1. Rb2KAgCl4 (Cmcm): hybrid DFT (HSE06) computed bandgap 4.6 eV
2. InAl4Bi2Sb3 (C2): HSE06+D3 computed minimum direct energy gap 1.39 eV, mass per unit volume 5.57 g/cm^3, energy relative to competing phases 42 meV atom⁻¹
3. Si13C (Imm2): DFT-PBEsol average volume per atom 18 Å3/atom
4. ScAlN2 (P4/mmm), at 6 GPa: hybrid DFT (HSE06) average volume per atom 10 Å3/atom
5. CaNi2Al8 (Pbam): DFT (r2SCAN) plasma energy 3.29 eV, rms band velocity at the Fermi level 4.72 ×10⁵ m/s, figure of merit ρ0λ 23.0 ×10⁻¹⁶ Ω m², lowest plasma frequency ωp 2.50 eV, largest principal plasma frequency 4.10 eV, ρλ along the most favorable axis 15.6 ×10⁻¹⁶ Ω m²
6. Ca3Mg2Ag4 (C2/m): DFT (r2SCAN) average Bader volume of Ca 16.4 Å3, average Bader volume of Mg 11.8 Å3, average Bader volume of Ag 38.0 Å3
7. Zr5In3 (Fmmm): DFT (r2SCAN) mean net atomic charge of Zr from Bader analysis 0.66 e, mean net atomic charge of In from Bader analysis -1.09 e
8. S4I2O15 (P1), holes: r2SCAN+SOC (remark: The holes are so heavy that they may hop rather than move in bands, which the calculation assumes) highest power factor normalised by the relaxation time at 300 K 3.7 ×10¹⁰ W/(m K² s), highest power factor normalised by the relaxation time at 600 K 3.7 ×10¹⁰ W/(m K² s), highest power factor normalised by the relaxation time at 900 K 3.3 ×10¹⁰ W/(m K² s)
9. Ni7RhGe8 (P-1): DFT (r2SCAN) mass per unit volume 8.38 g/cm^3, energy relative to competing phases 0 meV atom⁻¹, atomisation energy per atom 4.62 eV/atom, N(EF) 0.28 per eV per atom
10. delafossite CuInO2 (R-3m), point defect Rh_{In}, 1 in 7: DFT (r2SCAN) energy of substitution 2.1 eV
11. YScGa2N4 (P4/mmm), on the lattice of YScIn2N4: DFT (r2SCAN) mean NN distance 2.342 Å, avg. NN distance at the Ga site (6 neighbors) 2.346 Å
12. KZn(HPO4)(H2PO4)·H2O (P-1): r2SCAN+rVV10 B0 33 GPa
13. Tl2MoOF5 (I4mm): r2SCAN+U+rVV10 modulus of the Mo atomic spin moment with SO coupling 0.46 μ_B, total spin magnetic moment with spin-orbit coupling 1.00 μB per formula unit
14. Ag (110) on top of AgCl (110), coincidence cell 4: r2SCAN+rVV10 minimum atom–atom distance between film and substrate 2.77 Å, interface dipole potential -1.19 eV
15. Mg8Mn3O11 (R-3m): r2SCAN+U energy above hull (E_hull) 14 meV atom⁻¹, mass per unit volume 4.14 g/cm^3
16. V8Ga4BC3 (R3m), -1.6% biaxial strain in the (0001) plane: DFT-PBEsol average volume per atom 12 Å3/atom
17. SrMgAgIn2 (Imm2): DFT (r2SCAN) unscreened Drude ħω_p 5.36 eV, minimum Drude plasma frequency over polarization directions 5.20 eV, position of the lowest plasmon resonance 10.75 eV, Q_LSP (−ε′/ε″) at 633 nm 0.12, solar absorptance of an opaque sample 38 %, daylight transmittance of a 10 nm film 26 %
18. SrCeAgSe2S (Cmcm): r2SCAN+rVV10 a-axis hole mass mh,a 36 m₀
19. Mg6In2N (Fm-3m): DFT (r2SCAN) free-carrier plasma frequency 5.4 eV, RMS Fermi speed 0.75 ×10⁶ m/s, electronic density of states N(EF) for both spin directions 0.38 per eV per atom, EPC constant λ 0.41, transport EPC parameter 0.39, energy below which phonons contribute 50% of the transport coupling constant λtr 18 meV
20. (NH4)2S2O8 (P21/c): r2SCAN+rVV10 mean on-site force constant Φii of N 1066 N/m, mean on-site force constant Φii of H 269 N/m, mean on-site force constant Φii of S 1253 N/m, mean on-site force constant Φii of O 367 N/m
21. V8Mo4Cr (C2/m), (001) surface, 9.1 Å film: hybrid DFT (HSE06) (remark: doubtful: it includes the strain energy of another functional's geometry) surface energy 3.2 J/m²
22. Cu3Ga (P63/mmc): DFT (r2SCAN) interband imaginary permittivity ε″ at 3 eV 12, interband imaginary permittivity ε″ at 5 eV 7.7
23. Y2Rh3Sb (P63/mmc): DFT (r2SCAN) formation energy per atom -0.9 eV/atom
24. Ca4NiPt (C2/c): DFT (r2SCAN) average Bader volume of Ca 18.0 Å3, average Bader volume of Ni 37.9 Å3, average Bader volume of Pt 52.1 Å3